tetragonal cadmium indium selenide [I-42m, No. 121]; GGA-PBEsol; unit cell volume (Z = 2): 392.1 Å³; volume per atom: 28.00 Å³
L12 Fe3Ni [Pm-3m, No. 221]; MACE-MPA-0 (machine-learned potential); unit cell volume (4 atoms): 46.33 Å³; volume per atom: 11.58 Å³
hexagonal niobium dioxyfluoride [P6/mmm, No. 191]; r²SCAN; unit cell volume: 198.7 Å³; number of atoms in the cell: 12
triclinic Sr6LaCuAl4Os4O24 [P1, No. 1]; r2SCAN+U; unit cell volume: 456.4 Å³; number of formula units Z: 1; volume per atom: 11.41 Å³
monoclinic GaAl5P6 [Pm, No. 6]; PET-MAD-S 1.6+D3(BJ) (machine-learned potential); unit cell volume: 242.3 Å³; number of formula units Z: 1; volume per atom: 20.19 Å³
zinc-blende SiGe [F-43m]; SevenNet-l3i5 (machine-learned potential); unit cell volume: 174.9 Å³; number of atoms in the cell: 8
triclinic MnTi7Si8O28 [P1, No. 1]; r2SCAN+U; unit cell volume: 487.5 Å³; number of formula units Z: 1
monoclinic HfZr2WC4 [Cm, No. 8]; PET-OMAD-S (machine-learned potential); unit cell volume: 188.9 Å³; number of formula units Z: 2
tetragonal niobium arsenide [I4_1md, No. 109]; PET-OMAD-S (machine-learned potential); unit cell volume (8 atoms): 137.7 Å³
Ga4As3P [P-43m]; CHGNet 0.3.0 (machine-learned potential); unit cell volume: 183.1 Å³; number of formula units Z: 1
rhombohedral TcAgF6 [R-3, No. 148]; MACE-MPA-0 (machine-learned potential); unit cell volume (hexagonal axes, 24 atoms): 413.6 Å³
orthorhombic InNaS [Pma2, No. 28]; rVV10; unit cell volume: 333.5 Å³; number of formula units Z: 4
LaRuBiO6 [P312]; MACE-MPA-0 (machine-learned potential); unit cell volume (Z = 1): 136.2 Å³
monoclinic C16H13Br2ClN2O3 [P2_1, No. 4]; r2SCAN+rVV10; unit cell volume (Z = 2): 833.2 Å³
tetragonal Ta2P [I4/mcm, No. 140]; r²SCAN; unit cell volume (Z = 4): 185.9 Å³; volume per atom: 15.49 Å³
orthorhombic Sn2Ge7Si6 [C222_1, No. 20]; r2SCAN+rVV10; unit cell volume: 1391 Å³; number of atoms in the cell: 60
tetragonal YZrMn2C2 [P-4m2, No. 115]; r2SCAN+rVV10; unit cell volume (Z = 1): 91.68 Å³
Ca3Mn2Ni7 [R3m]; r²SCAN; unit cell volume (hexagonal axes, 36 atoms): 544.0 Å³; volume per atom: 15.11 Å³
monoclinic NbHf3O8 [P2/m, No. 10]; GGA-PBE; unit cell volume: 150.6 Å³; number of atoms in the cell: 12
rhombohedral SrGa2As2 [R-3m, No. 166]; r2SCAN+rVV10; unit cell volume (hexagonal axes): 361.5 Å³; number of formula units Z: 3; volume per atom: 24.10 Å³
triclinic Gd7Cu16ZnO32 [P1, No. 1]; r2SCAN+U; unit cell volume: 615.4 Å³; number of atoms in the cell: 56
orthorhombic MnRh6In5 [Cmmm, No. 65]; r²SCAN; unit cell volume (24 atoms): 385.4 Å³
KTlTiF6 [P312]; r²SCAN; unit cell volume (9 atoms): 172.1 Å³
monoclinic KNaIrO4 [C2/c, No. 15]; r2SCAN+rVV10; unit cell volume (28 atoms): 407.7 Å³; volume per atom: 14.56 Å³
Ti8SiGeC4S2 [Imm2]; PET-MAD-S 1.6 (machine-learned potential); unit cell volume: 409.0 Å³; number of formula units Z: 2; volume per atom: 12.78 Å³
monoclinic Pr2AlGe6 [C2/m, No. 12]; r²SCAN; unit cell volume (Z = 4): 774.0 Å³
tetragonal silver zinc tin sulfide [I-42m, No. 121]; SevenNet-0+D3(BJ) (machine-learned potential); unit cell volume: 361.9 Å³; number of formula units Z: 2
rhombohedral YTa2Co9 [R-3m, No. 166]; r²SCAN; unit cell volume (hexagonal axes, 36 atoms): 473.0 Å³
monoclinic Li5BiO5 [C2/m, No. 12]; MACE-MPA-0 (machine-learned potential); unit cell volume: 244.4 Å³; number of formula units Z: 2
Sc3Pt2In3 [P-62m]; r²SCAN; unit cell volume: 161.9 Å³; number of atoms in the cell: 8
Hf2Ni3 [Cmce]; N12; unit cell volume: 290.9 Å³; number of formula units Z: 4
tetragonal NaAgHgSiTe4 [I-4, No. 82]; PET-OMat-S (machine-learned potential); unit cell volume: 549.4 Å³; number of formula units Z: 2